| Compound | Space group | Method | Remark | Net moment per formula unit [μB] |
|---|---|---|---|---|
| CoFeTiO5 | Cm, No. 8 | HSE06 | doubtful: the run may have ended in a false, metastable or unconverged electronic or spin state | 0.00 |